* ordered Sr0.5Ca3.5Mn3AlO10 (P1): r2SCAN+U me* (DOS) 0.57 m_e, CB effective density of states at room temperature 1.1e+19 cm^-3, splitting between the lowest CB and the next like-spin CB 0.64 eV, separation between Ec↑ and Ec↓ 0.68 eV, effective mass of holes 2.4 m_e, valence band DOS mass 2.3 m_e
* La2Ni2Ga (P4/mbm): r²SCAN bare intraband plasma frequency ħω_p 3.73 eV, minimum principal-axis bare plasma energy ħω_p,min 3.45 eV, lowest plasmon energy 12.28 eV, Q_LSP (−ε′/ε″) at 633 nm 0.07, solar absorptance of an opaque sample 38 %, VLT (10 nm film) 21 %